DFT results

RhCo7 (P-6m2) by PBEsol → transverse sound velocity v$_{t}$ of the polycrystalline aggregate 3.478 km/s, Debye characteristic temperature from elastic data 521.1 K
Bi$_{2}$InSe$_{4}$Cl (C2/m) by PBEsol → transverse sound velocity v$_{t}$ of the polycrystalline aggregate 1.726 km/s, Debye characteristic temperature from elastic data 194.7 K
MoPdSe$_{4}$ (P2$_{1}$/c) by r²SCAN → transverse sound velocity v$_{t}$ of the polycrystalline aggregate 2.717 km/s, Debye characteristic temperature from elastic data 334.2 K
Hf$_{3}$Sc$_{5}$In (Imm2) by MACE-MPA-0 (machine-learned potential) → transverse sound velocity v$_{t}$ of the polycrystalline aggregate 2.383 km/s, Debye characteristic temperature from elastic data 277.6 K
BaEu$_{4}$La (P4/mmm) by PBEsol → transverse sound velocity v$_{t}$ of the polycrystalline aggregate 1.264 km/s, Debye characteristic temperature from elastic data 122.5 K
Hf3Zr3Rh4Cu2 (I4/mmm) by PET-MAD-S 1.6 (machine-learned potential) → transverse sound velocity v$_{t}$ of the polycrystalline aggregate 1.564 km/s, Debye characteristic temperature from elastic data 203.7 K
Fe2Ga3 (P-3m1) by PBEsol → transverse sound velocity v$_{t}$ of the polycrystalline aggregate 2.870 km/s, Debye characteristic temperature from elastic data 393.7 K
Cs$_{5}$RbAu$_{2}$Br$_{4}$ (C2) by PBEsol → transverse sound velocity v$_{t}$ of the polycrystalline aggregate 1.102 km/s, Debye characteristic temperature from elastic data 102.9 K
Ag5AuO4 (C2/m) by SevenNet-l3i5 (machine-learned potential) (remark: doubtful: it relaxed to a cell whose proportions differ from the given one's by over 8%) → transverse sound velocity v$_{t}$ of the polycrystalline aggregate 0.850 km/s, Debye characteristic temperature from elastic data 109.5 K
MgSeO$_{4}$ (I$\bar{4}$) by PBEsol → transverse sound velocity v$_{t}$ of the polycrystalline aggregate 1.620 km/s, Debye characteristic temperature from elastic data 202.3 K
Li4SnO4 (Cmcm) by PBEsol → transverse sound velocity v$_{t}$ of the polycrystalline aggregate 3.372 km/s, Debye characteristic temperature from elastic data 510.4 K
InGa2P2As (I-4m2) by PBEsol → transverse sound velocity v$_{t}$ of the polycrystalline aggregate 2.944 km/s, Debye characteristic temperature from elastic data 344.5 K
HfZrTi$_{2}$As$_{2}$ (Cmcm) by MACE-MPA-0 (machine-learned potential) → transverse sound velocity v$_{t}$ of the polycrystalline aggregate 3.102 km/s, Debye characteristic temperature from elastic data 398.1 K
GaAlPSb (R3m) by PBEsol → transverse sound velocity v$_{t}$ of the polycrystalline aggregate 2.968 km/s, Debye characteristic temperature from elastic data 339.3 K
Ca$_{2}$Pb$_{4}$Se$_{3}$S$_{3}$ (P2/m) by r²SCAN → transverse sound velocity v$_{t}$ of the polycrystalline aggregate 2.241 km/s, Debye characteristic temperature from elastic data 246.8 K
Sc4Au4SnGe3 (P-43m) by PET-OMat-S (machine-learned potential) → transverse sound velocity v$_{t}$ of the polycrystalline aggregate 2.061 km/s, Debye characteristic temperature from elastic data 248.1 K